Simulation summary

Crystal, Symmetry, System, Functional, Remark, Result
scandium ruthenium carbide (Sc3RuC4), C2/m, -, r2SCAN, -, shortest C–C distance 1.42 Å; NN Ru–C separation 2.20 Å; NN Sc–C separation 2.35 Å
Li5ScSn6, P2/m, -, r2SCAN, -, number of 3d electrons per scandium atom in filled states 2.0; barycentre of the filled part of the Sc 3d band referenced to the Fermi energy -1.91 eV; number of 5s electrons per tin atom in filled states 1.6; barycentre of the filled part of the Sn 5s band referenced to the Fermi energy -7.32 eV; number of 5p electrons per tin atom in filled states 3.0; barycentre of the filled part of the Sn 5p band referenced to the Fermi energy -2.73 eV
In2AlNAs2, P3m1, constrained to the In2AlNSb2 lattice, HSE06, -, lowest ω_opt(Γ) (< 0 if imaginary) 48.39 cm^-1
Ba3SiS4O, R3m, under 2 GPa, HSE06, -, lattice parameter along the a axis 9.159 Å; c lattice constant 9.960 Å; calculated density 4.023 g/cm3; mean nearest-neighbor separation 2.319 Å; minimum first-shell distance around S 2.115 Å; longest center-to-vertex distance in the S coordination polyhedron 3.495 Å
Ba4PtTi2O10, Cmce, "Pt on Ba's site, site 8f at 0 0.23 0.1", r2SCAN with HSE06 band edges, -, trap level Et − Ev (+2/+1) 0.47 eV; trap depth Ec − Et (+2/+1) 3.23 eV; trap level Et − Ev (+1/0) 1.10 eV; donor ionization energy (+1/0) 2.61 eV; trap level Et − Ev (0/−2) 2.19 eV; trap depth Ec − Et (0/−2) 1.52 eV
Na3CmF8, I4/mmm, -, r2SCAN, -, Cm 6d PDOS per atom integrated over occupied states 1.2; occupied Cm 6d band center relative to the Fermi level -3.00 eV; Cm 5f PDOS per atom integrated over occupied states 6.5; occupied Cm 5f band center relative to the Fermi level -1.94 eV; number of 2p electrons per fluorine atom in filled states 5.5; barycentre of the filled part of the F 2p band referenced to the Fermi energy -1.85 eV
CaSeO4, I41/a, interstitial Li, r2SCAN with HSE06 band edges, further charges may be stable, unpaired electron count at charge +1 0.00; unpaired electron count at charge 0 1
barium gallium silicide (Ba3Ga4Si2), C2/m, -, PET-OMat-S (machine-learned potential), -, formation energy -0.45 eV/atom
GeGaSbSe, P3m1, -, optB86b-vdW, doubtful: it relaxed to a cell whose proportions differ from the given one's by over 8%, formation energy -0.21 eV/atom
FeRh4CuGa2 intermetallic, P4/mmm, -, r2SCAN, -, magnetization M 0.61 μ_B/atom
lutetium niobium oxide (Lu3NbO7), P-1, electrons as charge carriers, HSE06 + spin-orbit coupling, -, largest ratio of power factor to scattering time at 300 K 9.4 ×10¹⁰ W/(m K² s); largest ratio of power factor to scattering time at 600 K 19 ×10¹⁰ W/(m K² s); largest ratio of power factor to scattering time at 900 K 28 ×10¹⁰ W/(m K² s)
beryllium copper chloride (BeCu2Cl4), I-42m, under 8 GPa, PET-OMat-S (machine-learned potential), -, lowest ω_opt(Γ) (< 0 if imaginary) 48.42 cm^-1
a-Ge23Sb15Se43.4S18.6, -, -, r2SCAN+D3, a learned potential made the glass, ΔE_form -0.216 eV/atom
sodium dysprosium selenide (NaDySe2), R-3m, hole transport, r2SCAN + spin-orbit coupling, -, "S (600 K, doping 1e+18 cm⁻³) 596 μV K⁻¹; S (600 K, doping 1e+19 cm⁻³) 400 μV K⁻¹; S (600 K, doping 1e+20 cm⁻³) 223 μV K⁻¹; S (600 K, doping 1e+21 cm⁻³) 87 μV K⁻¹"
Ag2CdGeTe3Se, Cm, "(010) surface, ending in AgTe over AgTe, from the bulk band edges", HSE06, -, surface ionization potential (IP) 5.71 eV
C4H12Cl2FeO4, P2_1/c, -, r2SCAN+rVV10, -, elastic modulus c11 44.0 GPa; elastic modulus c12 14.9 GPa; elastic modulus c13 6.4 GPa; elastic modulus c22 44.3 GPa; elastic modulus c23 16.4 GPa; elastic modulus c33 23.1 GPa
"InGaP2(001) [zincblende (100)]/CuBr(100) heterointerface, fit 2", -, -, r2SCAN+rVV10 with dielectric-dependent hybrid r2SCAN band edges, not checked against measurements, VBM of InGaP2 relative to CuBr -0.05 eV; CBM of InGaP2 relative to CuBr -0.83 eV
strontium cobalt rhodium silicide (Sr2CoRhSi2), P-4m2, -, r2SCAN+rVV10, -, rigidity modulus 31.8 GPa; Young's modulus 76.1 GPa; transverse contraction ratio 0.20; calculated density 4.64 g/cm3; bulk modulus under hydrostatic loading 32.6 GPa; AU 2.5
GdYbS3, Cmcm, -, r2SCAN, -, average volume per atom 22.6 Å^3/atom
WZ InP, -, "Mg_In center, at the defect's most favorable μ limit", r2SCAN+rVV10 with HSE06 band edges, -, "formation energy (charge 0, Fermi level at VBM) 1.11 eV; formation energy (charge -1, Fermi level at VBM) 1.17 eV"
Y2Fe2Ga2C, C2/m, -, r2SCAN, -, max. atomic-sphere spin moment ms 2.23 μB
lithium nickel oxide (Li2NiO3), C2/m, T = 300 K, r2SCAN+U, -, cubic anharmonic force as a percentage of the harmonic force at classical thermal displacements 15; percentage contribution of four-phonon processes to the scattering of heat-carrying phonons 13; percent of lattice heat conduction due to interband phonon tunneling 5
Bi14MoO24, I4/m, -, r2SCAN, -, electron effective mass for density of states calculations 0.68 m₀; 300 K effective density of conduction-band states NC 1.4e+19 per cm³; energy separation to the next conduction band 1.92 eV; hole mass 3.8 m₀; hole density-of-states effective mass 13 m₀; VB effective density of states at 300 K 1.1e+21 per cm³
IrBr2Cl, C2/m, -, r2SCAN+rVV10, -, EFG Vzz (Br) -47.7 ×10²¹ V/m²; EFG asymmetry parameter η at the Br site 0.33; modulus of the bromine nuclear quadrupole coupling e²Qq/h 356 MHz; position of the highest-frequency peak in the bromine NQR spectrum 181 MHz; EFG Vzz (Cl) -21.0 ×10²¹ V/m²; EFG asymmetry parameter η at the Cl site 0.43